{"compound": "hexagonal MoS₂ (0001)/CaCl₂ (100) stack", "method": "r²SCAN+rVV10", "ideal work of separation (W_sep) [J/m²]": 0.13, "minimum distance across the interface d_min [angstrom]": 3.30, "potential step due to the interface dipole [eV]": -0.49}
{"compound": "Sr₄O₃F₂", "space_group": "C2/m, No. 12", "method": "PET-OMAD-S (machine-learned potential)", "min. optical phonon freq. at Γ (imag. as negative) [1/cm]": 79.90, "lattice thermal conductivity at 300 K, averaged over x, y and z [W m⁻¹ K⁻¹]": 3.628, "directionally averaged lattice thermal conductivity at 300 K without isotope scattering [W m⁻¹ K⁻¹]": 3.633}